Simulation summary

Within GFN1-xTB (tight binding), monoclinic ordered Sn$_{0.25}$Si$_{0.25}$Ge$_{0.5}$ (Cm) is found to have a volume of the unit cell of 202.8 Å³, a number of atoms in the cell of 8 and a volume per atom of 25.35 Å³. triclinic EuLu$_{6}$ZrMo$_{12}$O$_{48}$ (P1) was studied in PBE0, where its volume of the conventional unit cell equals 1387 Å³ and its number of formula units Z equals 1.